Formula  Space group  Case  Functional  Result  experiment
NH4AlI4  #88  -  r2SCAN+rVV10  mean N Bader volume 16.6 Å³; mean H Bader volume 3.4 Å³; mean Al Bader volume 6.7 Å³; mean I Bader volume 53.9 Å³  -
In5P2As3  #119  -  r2SCAN+D3(BJ)  harmonic mean of the directional hole effective masses 0.095 m_e  -
AlP(110) (F-43m)/MoO3(100) (Pnma) junction  -  -  r2SCAN+rVV10 with HSE06 band edges  valence-band edge of AlP above that of MoO3 2.07 eV; conduction-band edge of AlP above that of MoO3 1.14 eV  -
TiNbRu2  P4/mmm  -  r2SCAN  absorptive part of the interband relative permittivity at 3 eV 30; absorptive part of the interband relative permittivity at 5 eV 17  -
K4BeP2  #166  n-type carriers  r2SCAN + SOC  Seebeck coefficient S at T = 900 K and doping concentration 1e+18 cm⁻³ -498 uV/K; Seebeck coefficient S at T = 900 K and doping concentration 1e+19 cm⁻³ -302 uV/K; Seebeck coefficient S at T = 900 K and doping concentration 1e+20 cm⁻³ -130 uV/K  -
Nb5Al2C3  R-3m  -  r2SCAN  computed band gap E_g 0.00 eV  -
La3Te4O10Cl5  #2  -  r2SCAN  distance to the convex hull 0.0 meV atom⁻¹; cohesive energy (E_coh) 4.61 eV atom⁻¹; ρ 4.84 g cm⁻³; formation energy E_f calculated with spin–orbit coupling (SOC) -2.069 eV atom⁻¹  -
CsPuBS4  #2  -  r2SCAN  energy separation to the next valence band of the same spin 0.12 eV  -
ZnSe (zinc selenide)  -  -  LDA+U  static dielectric constant κ 9.5  static permittivity = 9.2 (zincblende)
Ba2AgSbO6  I4/m  -  PBEsol  average volume per atom 14.4 A^3/atom  -
Au6Sn2Sb  #12  -  r2SCAN  plasma frequency 6.14 eV; v_F,rms 9.60 ×10⁵ m/s; ρ·λ 13.2 ×10⁻¹⁶ Ω m²; minimum plasma energy ħω_p 5.09 eV; highest plasma frequency ω_p in any direction 6.71 eV; ρ_0λ along the best axis 11.3 ×10⁻¹⁶ Ω m²  -
ZrW2O8 (zirconium tungstate)  #164  wavelength: 193, thickness: 1200, diameter: 40, bias: 3, gap: HSE06, bands: semilocal  a photodiode's simulation (drift-diffusion, with HSE06's gap and AMSET on r2SCAN's bands)  PD bandwidth 6.46 GHz; quantum efficiency at a wavelength of 193 nm 100 %; bandwidth × quantum efficiency 6.46 GHz; saturation photocurrent per unit area 649.1 A/cm²  -